Calculated properties

compound  space group  method  adsorption energy of whole CH4 in r2SCAN [eV]
(170) Ba₄Zn₅As₄O₃ surface  No. 20  r²SCAN  -0.17